At the DFT (r2SCAN) level, AlSc2YN4 (Cmmm, orthorhombic) (under biaxial strain of +2.4% in the (010) plane) shows a longest distance from Sc to its first shell of neighbours of 2.304 Å and a strain normal to the (010) plane of -2.086 %.